First-principles data

## Ge1 Si1 [I2_12_12_1]
GFN1-xTB (tight binding) results
conventional cell volume: 369.6 Å³
number of formula units Z: 8